Computed values

compound	space group	method	result
Tl2Ra2Ca2Cu3O10	Imm2, No. 44	r2SCAN+U	states at the Fermi level per eV per atom of its element (Tl 6s) 0.029; states at the Fermi level per eV per atom of its element (Tl 6p) 0.006; states at the Fermi level per eV per atom of its element (Ra 6d) 0.001; states at the Fermi level per eV per atom of its element (Ca 3d) 0.001; states at the Fermi level per eV per atom of its element (Cu 3d) 0.020; states at the Fermi level per eV per atom of its element (O 2p) 0.039
KRh2SbAs	I4mm, No. 107	r²SCAN	states at the Fermi level per eV per atom of its element (Rh 4d) 0.32; states at the Fermi level per eV per atom of its element (Sb 5s) 0.008; states at the Fermi level per eV per atom of its element (Sb 5p) 0.39; states at the Fermi level per eV per atom of its element (As 4s) 0.004; states at the Fermi level per eV per atom of its element (As 4p) 0.30
SrAg3Co4O12	Im-3, No. 204	r2SCAN+U	states at the Fermi level per eV per atom of its element (Ag 4d) 0.044; states at the Fermi level per eV per atom of its element (Sr 4d) 0.006; states at the Fermi level per eV per atom of its element (Co 3d) 0.18; states at the Fermi level per eV per atom of its element (O 2p) 0.12
Fe4Pd5Pt	P4/mmm, No. 123	r²SCAN	states at the Fermi level per eV per atom of its element (Fe 3d) 0.82; states at the Fermi level per eV per atom of its element (Pd 4d) 0.27; states at the Fermi level per eV per atom of its element (Pt 5d) 0.76
ScCuSn2	Cmcm, No. 63	r²SCAN	states at the Fermi level per eV per atom of its element (Sc 3d) 0.80; states at the Fermi level per eV per atom of its element (Cu 3d) 0.056; states at the Fermi level per eV per atom of its element (Sn 5s) 0.059; states at the Fermi level per eV per atom of its element (Sn 5p) 0.20
Sc2Mg2Pd3	R-3m	r²SCAN	states at the Fermi level per eV per atom of its element (Sc 3d) 0.97; states at the Fermi level per eV per atom of its element (Pd 4d) 0.10
CaNi2Cu4	I4/mmm	r²SCAN	states at the Fermi level per eV per atom of its element (Ca 3d) 0.30; states at the Fermi level per eV per atom of its element (Ni 3d) 0.92; states at the Fermi level per eV per atom of its element (Cu 3d) 0.11
Mg2In3Ga2	P-1, No. 2	r²SCAN	states at the Fermi level per eV per atom of its element (In 5s) 0.092; states at the Fermi level per eV per atom of its element (In 5p) 0.31; states at the Fermi level per eV per atom of its element (Ga 4s) 0.065; states at the Fermi level per eV per atom of its element (Ga 4p) 0.30
Ca2RuGa3	P6_3/mmc, No. 194	r²SCAN	states at the Fermi level per eV per atom of its element (Ca 3d) 0.34; states at the Fermi level per eV per atom of its element (Ru 4d) 0.97; states at the Fermi level per eV per atom of its element (Ga 4s) 0.029; states at the Fermi level per eV per atom of its element (Ga 4p) 0.44
Tl3SbO7	Cmcm, No. 63	r²SCAN	states at the Fermi level per eV per atom of its element (Tl 6s) 0.002; states at the Fermi level per eV per atom of its element (Tl 6p) 0.00; states at the Fermi level per eV per atom of its element (Sb 5s) 0.001; states at the Fermi level per eV per atom of its element (Sb 5p) 0.00; states at the Fermi level per eV per atom of its element (O 2p) 0.041
CePrN2	R-3m, No. 166	r²SCAN	states at the Fermi level per eV per atom of its element (Ce 5d) 0.16; states at the Fermi level per eV per atom of its element (Ce 4f) 1.46; states at the Fermi level per eV per atom of its element (Pr 5d) 0.37; states at the Fermi level per eV per atom of its element (N 2p) 0.038
MgZrZnGa	Pmmm, No. 47	r²SCAN	states at the Fermi level per eV per atom of its element (Zr 4d) 0.99; states at the Fermi level per eV per atom of its element (Zn 3d) 0.010; states at the Fermi level per eV per atom of its element (Ga 4s) 0.004; states at the Fermi level per eV per atom of its element (Ga 4p) 0.15
CaCu2	C2/m, No. 12	r²SCAN	states at the Fermi level per eV per atom of its element (Ca 3d) 0.45; states at the Fermi level per eV per atom of its element (Cu 3d) 0.079
HfVSe4	C2/m	r2SCAN+rVV10	states at the Fermi level per eV per atom of its element (Hf 5d) 0.064; states at the Fermi level per eV per atom of its element (V 3d) 0.54; states at the Fermi level per eV per atom of its element (Se 4p) 0.22
V2Ru3Ir3	Pm, No. 6	r²SCAN	states at the Fermi level per eV per atom of its element (V 3d) 1.35; states at the Fermi level per eV per atom of its element (Ru 4d) 0.76; states at the Fermi level per eV per atom of its element (Ir 5d) 0.42
Sc2FeIr5B2	P4/mbm	r²SCAN	states at the Fermi level per eV per atom of its element (Sc 3d) 0.18; states at the Fermi level per eV per atom of its element (Fe 3d) 0.40; states at the Fermi level per eV per atom of its element (Ir 5d) 0.23; states at the Fermi level per eV per atom of its element (B 2p) 0.10